TASK run on Al6BP7 in R3m, rhombohedral finished: mh* (harmonic average over directions) = 0.415 m0
vdW-DF-C09 run on Rb3NbO4 in I-42m, +3% biaxial strain in the (100) plane finished: mh* (harmonic average over directions) = 3.572 m0, strain-induced change in total energy = 4.232 meV per atom, average in-plane stress (tensile positive) = 0.936 GPa
SG4 run on Ag3AlGa2S6 in P31c, trigonal, +2.4% uniaxial strain parallel to [11-20] finished: mh* (harmonic average over directions) = 0.684 m0
PBEsol run on ZnAgCl3 in P-31m (remark: doubtful) finished: mh* (harmonic average over directions) = 2.358 m0
PBEsol run on Na2InYIBr5 in P1 (remark: doubtful) finished: mh* (harmonic average over directions) = 3.465 m0
rev-vdW-DF2 run on As2O5 in P63/mmc, hexagonal (remark: doubtful) finished: mh* (harmonic average over directions) = 1.880 m0
v2-sregTM run on MgHgS2 in P3m1 finished: mh* (harmonic average over directions) = 0.342 m0
TM run on CsAgBr2 in R-3m, rhombohedral (remark: doubtful) finished: mh* (harmonic average over directions) = 1.073 m0
r2SCAN run on ScCuOSe in P4/nmm, tetragonal (remark: doubtful) finished: mh* (harmonic average over directions) = 0.616 m0
LDA run on ordered In0.5Al0.5N in Pca21, orthorhombic, in the unit cell of GaAlN2 finished: mh* (harmonic average over directions) = 0.688 m0
PBEsol run on Ga2SiGeO6 in P31m, trigonal finished: mh* (harmonic average over directions) = 0.981 m0, energy of mixing ΔE_mix (reference states: GaGeO3 and GaSiO3, both in space group P-31m) = -12.45 meV per atom
r2SCAN run on Cs2Al2P2S in C2/m finished: mh* (harmonic average over directions) = 0.672 m0
r2SCAN+D3(BJ) run on C2HgN2Se2 in P21/c (remark: doubtful) finished: mh* (harmonic average over directions) = 1.229 m0
PBEsol run on Cu2HgBrCl2I in P1, triclinic finished: mh* (harmonic average over directions) = 0.672 m0, VRH shear modulus G = 7.81 GPa, VRH-averaged elastic modulus E = 20.79 GPa, highest Γ-point phonon frequency of the simulation cell = 245.4 cm-1, energy of mixing ΔE_mix (reference states: Cu2HgBr3I and Cu2HgCl3I, both in space group P1) = -0.190 meV per atom, Poisson's ratio νH in the Hill approximation = 0.330
r2SCAN run on Ti2Pt2GeSn in R3m, rhombohedral finished: mh* (harmonic average over directions) = 0.691 m0
PBEsol run on Y2TiMoO8 in I-4, tetragonal (remark: doubtful) finished: mh* (harmonic average over directions) = 2.362 m0
PBEsol run on AcScTeO6 in P312, trigonal finished: mh* (harmonic average over directions) = 1.657 m0, VRH shear modulus G = 51.27 GPa, VRH-averaged elastic modulus E = 135.4 GPa, C11 = 223.1 GPa, C12 = 111.9 GPa
optB88-vdW run on Ge2H4O2SSe in Pc, monoclinic, at p = 2 GPa finished: mh* (harmonic average over directions) = 1.067 m0
r2SCAN+D3(BJ) run on C6Br6 in P21/c, -0.75% biaxial strain in the (100) plane finished: mh* (harmonic average over directions) = 2.086 m0, strain-induced change in total energy = 0.196 meV per atom, average in-plane stress (tensile positive) = -0.172 GPa
PBEsol run on InNbP2O8 in C2/m (remark: doubtful: two programs disagree under PBEsol) finished: mh* (harmonic average over directions) = 2.409 m0
LAK run on Sr2PbO4 in Cmce, orthorhombic (remark: doubtful) finished: mh* (harmonic average over directions) = 0.784 m0
PBEsol run on Cd2GeSe4 in I-4, tetragonal finished: mh* (harmonic average over directions) = 0.230 m0
r2SCAN run on Al3In2P2Sb3 in Cm, monoclinic, in the unit cell of Al3In2As2Sb3 finished: mh* (harmonic average over directions) = 0.169 m0
r2SCAN run on MgScAlTe4 in I-4, tetragonal, -0.5% uniaxial strain parallel to [110] (remark: doubtful) finished: mh* (harmonic average over directions) = 0.979 m0
r2SCAN run on MgCd2ZnTe4 in Pmm2, orthorhombic finished: mh* (harmonic average over directions) = 0.287 m0, highest Γ-point phonon frequency of the simulation cell = 251.1 cm-1, energy of mixing ΔE_mix (reference states: Cd3ZnTe4 and Mg3ZnTe4, both in space group Pmm2) = 0.257 meV per atom
r2SCAN run on KGaC2O6 in R-3, rhombohedral (remark: doubtful) finished: mh* (harmonic average over directions) = 4.217 m0
PBEsol run on HgSbTeI in Cm finished: mh* (harmonic average over directions) = 0.380 m0, VRH shear modulus G = 12.28 GPa, VRH-averaged elastic modulus E = 30.64 GPa, Poisson's ratio νH in the Hill approximation = 0.248, polycrystalline P-wave velocity = 2.292 km s⁻¹
rVV10 run on C12H36Cl12O6S6Tc3 in P-1 (remark: doubtful) finished: mh* (harmonic average over directions) = 6.816 m0
PBEsol+D3(BJ) run on C4H4N8 in P21/c, at 6 GPa (remark: doubtful) finished: mh* (harmonic average over directions) = 2.033 m0
PBEsol run on guanajuatite (Bi2Se3), +0.75% [010]/[001] shear strain (remark: doubtful) finished: mh* (harmonic average over directions) = 0.312 m0 [experimental value: unstrained Bi2Se3 (R-3m): hole mass 0.12 m_e]
PBEsol run on MgBe4SSe4 in R3m, rhombohedral, (10-10)-plane biaxial strain: +1% finished: mh* (harmonic average over directions) = 0.582 m0, strain-induced change in total energy = 1.660 meV per atom, average in-plane stress (tensile positive) = 1.522 GPa
r2SCAN run on In4AlSb3P2 in Cm finished: mh* (harmonic average over directions) = 0.101 m0, highest Γ-point phonon frequency of the simulation cell = 406.0 cm-1, energy of mixing ΔE_mix (reference states: In4AlSb5 and In4AlP5, both in space group Imm2) = 36.17 meV per atom